Calculated properties

[HSE] W₄Si₈N₁₆Se₃ [Pc, monoclinic]: computed least direct gap = 2.56 eV
[HSE] HgCdSi2As4 [I-4]: computed least direct gap = 0.97 eV, computed band gap with spin-orbit coupling = 0.91 eV, density = 5.79 g/cm³, energy above competing phases = 10 meV/atom